Calculated properties

Task: estimate the OFR2 result for IrGa4Al in I4/mcm, No. 140.
Answer: density of states within about 0.4 eV of the Fermi level 0.366 states/eV per atom

Q: What does revTPSS give for Pd5Ga in Pmmn, No. 59?
A: The density of states within about 0.4 eV of the Fermi level is 0.921 states/eV per atom.